When AuSbSn in F-43m is calculated with DFT (PBEsol), the cell volume V is 304.4 Å³ and the number of atoms in the cell is 12.